r2SCAN predicts that KMo3Te3 (P63/m) has a unit cell volume of 383.2 Å³ and a number of atoms in the cell of 14.

r2SCAN gives Ga₆PtCa (#123) a volume of the unit cell of 150.6 Å³ and a number of formula units Z of 1.

BEEF-vdW predicts that Sc₆As₂SeS₃ (#5) has a conventional cell volume of 465.4 Å³ and a number of formula units Z of 2.

r2SCAN+U gives orthorhombic CaVO3 (Pnma) a cell volume of 215.4 Å³ and a number of atoms in the cell of 20.

PBEsol predicts that NiCoMn₂ (#47) has a cell volume of 42.29 Å³ and a number of atoms in the cell of 4.

r2SCAN+rVV10 gives Al₂Ba (#227) a unit cell volume of 607.7 Å³ and a number of atoms in the cell of 24.

r2SCAN predicts that Sc2IrSn (P4/mmm) has a volume of the unit cell (Z = 1) of 78.72 Å³.

LDA gives W2AgCuAl8 (P312) a volume of the unit cell of 178.3 Å³ and a number of atoms in the cell of 12.

PET-OMat-S (machine-learned potential) gives PdNi₃Co₁₂ (#187) a volume of the conventional unit cell of 177.9 Å³ and a number of atoms in the cell of 16.

PBEsol predicts that CuAgPdS₄ (#74) has a volume of the conventional unit cell (28 atoms) of 506.4 Å³.

r2SCAN predicts that SnCoHf (#189) has a cell volume (Z = 3) of 155.1 Å³.

PBEsol gives Nb2WCo4Ni (Pmmm) a unit cell volume (Z = 1) of 99.50 Å³.

PBE gives B20 NiSi a conventional cell volume (Z = 4) of 92.22 Å³ and a volume per atom of 11.53 Å³.

r2SCAN predicts that Pt₅Ta (#12) has a volume of the unit cell of 186.2 Å³ and a number of formula units Z of 2.

LDA predicts that InSb has a conventional cell volume (Z = 4) of 270.0 Å³.

PBE predicts that VTiGe₄ (#22) has a volume of the unit cell of 371.7 Å³, a number of formula units Z of 4 and a volume per atom of 15.49 Å³.